Computed values

compound; space group; functional; result
C14H10N4O6; P2_1/c, monoclinic; r2SCAN+rVV10; "energy above hull 412 meV/atom; cohesive energy 5.09 eV/atom; density 1.68 g/cm³"
Ba3O6Sb2; C2/m, monoclinic; r²SCAN; "energy above hull 94 meV/atom; cohesive energy 4.87 eV/atom; density 6.05 g/cm³; formation energy with spin-orbit coupling -2.300 eV/atom"